Calculated properties

Formula; Space group; Case; Theory; Remark; Result
Na3MnH6; #148; -3.6% biaxial strain in the (11-20) plane; CHGNet 0.3.0 (machine-learned potential); -; lowest optical phonon frequency at Γ (imaginary shown as negative) -166.8 1/cm
LaPtAs; I41md; +3% biaxial strain in the (110) plane; DFT-PBEsol; -; lowest optical phonon frequency at Γ (imaginary shown as negative) 39.31 1/cm
Ge3Si7; #160; -; DFT-r2SCAN; -; lowest optical phonon frequency at Γ (imaginary shown as negative) 66.11 1/cm
CsNaPdO2; #12; -; DFT-r2SCAN; -; lowest optical phonon frequency at Γ (imaginary shown as negative) -37.28 1/cm
LaCeIr2Ga6; Amm2; +1% biaxial strain in the (001) plane; DFT-r2SCAN; -; lowest optical phonon frequency at Γ (imaginary shown as negative) 50.66 1/cm
2H-BaNiO3; #194; +1.5% biaxial strain in the (10-10) plane, other dimensions held; DFT-PBEsol; -; lowest optical phonon frequency at Γ (imaginary shown as negative) -45.10 1/cm
α-As2Se3; -; -; rVV10; -; lowest optical phonon frequency at Γ (imaginary shown as negative) 15.35 1/cm
Sc2HfCu; P4/mmm; -; MACE-MPA-0 (machine-learned potential); -; lowest optical phonon frequency at Γ (imaginary shown as negative) 96.39 1/cm
Sn5Se3Te2; #71; -; DFT-r2SCAN; -; lowest optical phonon frequency at Γ (imaginary shown as negative) -72.19 1/cm
Ga4N3Sb; #156; on the lattice of Ga4N3As; GFN1-xTB (tight binding); -; lowest optical phonon frequency at Γ (imaginary shown as negative) -33.51 1/cm
SrZrP2O8; #12; -; MACE-MPA-0 (machine-learned potential); -; lowest optical phonon frequency at Γ (imaginary shown as negative) -37.18 1/cm
Ni6In2N; #225; -; PET-OMat-S (machine-learned potential); -; lowest optical phonon frequency at Γ (imaginary shown as negative) 88.73 1/cm
Y2Co2RhPb; #12; -; DFT-PBEsol; -; lowest optical phonon frequency at Γ (imaginary shown as negative) -32.64 1/cm
Al2CO; #122; -1% uniaxial strain along [100]; DFT-r2SCAN; -; "lowest optical phonon frequency at Γ (imaginary shown as negative) 277.9 1/cm; directionally averaged lattice thermal conductivity κL at 300 K 43.68 W/(m K); lattice thermal conductivity perpendicular to the c axis at 300 K 41.50 W/(m K); lattice thermal conductivity κL along c at 300 K 48.03 W/(m K); average κL at 300 K (isotopically pure) 43.75 W/(m K)"
BaSrCa2Sb2O; #107; -3.6% biaxial strain in the (001) plane, other dimensions held; DFT-r2SCAN; -; lowest optical phonon frequency at Γ (imaginary shown as negative) 66.83 1/cm
ilmenite-type NiTiO3; -; +1.5% uniaxial strain along [1-100]; DFT-PBEsol; not the ground state; lowest optical phonon frequency at Γ (imaginary shown as negative) 193.0 1/cm
Cd2GeS4; #82; -; DFT-PBEsol; -; lowest optical phonon frequency at Γ (imaginary shown as negative) 64.09 1/cm
Ta2PtAl3; #166; -; EAM (force field); doubtful: it relaxed to a cell whose proportions differ from the given one's by over 8%; lowest optical phonon frequency at Γ (imaginary shown as negative) -46.79 1/cm
Sr2Cd2SiGe; #99; -; DFT (LDA); -; lowest optical phonon frequency at Γ (imaginary shown as negative) 86.90 1/cm
MgNbVO2F8; #8; -; HSE06+D3(BJ); -; lowest optical phonon frequency at Γ (imaginary shown as negative) 50.23 1/cm
Ca2VN3; C2/c; on the lattice of Ca2NbN3; DFT-PBEsol; -; lowest optical phonon frequency at Γ (imaginary shown as negative) -277.5 1/cm
Sb4AlNAs4; #82; -; MACE-MPA-0 (machine-learned potential); doubtful: it relaxed to a cell whose proportions differ from the given one's by over 8%; lowest optical phonon frequency at Γ (imaginary shown as negative) 20.18 1/cm
RbLiSnCl6; P312; at 2 GPa; DFT-PBEsol; -; "lowest optical phonon frequency at Γ (imaginary shown as negative) 39.66 1/cm; average high-frequency dielectric constant 2.946; polarization-averaged long-wavelength refractive index 1.716; birefringence n∥ − n⊥ relative to the optic axis -0.082"
TaSiGe; P3212; -; PET-OMat-S (machine-learned potential); -; lowest optical phonon frequency at Γ (imaginary shown as negative) 94.85 1/cm